At the r²SCAN level, LuOBr (R3̄m) shows a unit cell volume (hexagonal axes) of 370.3 Å³ and a number of formula units Z of 6.
According to rVV10, Nb₂ZnC (P6₃/mmc) has a unit cell volume of 119.3 Å³ and a number of atoms in the cell of 8.
According to HSEsol, famatinite-type Cu₃AsSe₄ has a unit cell volume of 333.0 Å³ and a number of formula units Z of 2.
According to GGA-PBEsol, CdGeTeO6 (P312) has a unit cell volume of 107.9 Å³ and a number of formula units Z of 1.